DFT results

| Compound | Space group | Method | Result |
|---|---|---|---|
| C19H15FO2 | P-1 | r²SCAN+rVV10 | average Bader charge of C 0.09 e; average Bader charge of H 0.09 e; average Bader charge of O -1.24 e; average Bader charge of F -0.69 e |
| ordered Ba0.5Sr0.5Au2 | P6/mmm, hexagonal | r2SCAN | average Bader charge of Ba 1.38 e; average Bader charge of Sr 1.46 e; average Bader charge of Au -0.71 e |
| ZrBeHg | Cmcm, orthorhombic | r2SCAN | average Bader charge of Zr 1.31 e; average Bader charge of Be 0.39 e; average Bader charge of Hg -0.86 e |
| BaCu3Si2 | C2/m, monoclinic | r2SCAN | average Bader charge of Ba 1.25 e; average Bader charge of Cu -0.24 e; average Bader charge of Si -0.27 e |
| Sc4CoSe | Pnma, orthorhombic | r2SCAN | average Bader charge of Sc 1.18 e; average Bader charge of Co -2.98 e; average Bader charge of Se -1.73 e |
| SrCu5Ga2 | Immm | r2SCAN | average Bader charge of Sr 1.35 e; average Bader charge of Cu -0.23 e; average Bader charge of Ga -0.09 e |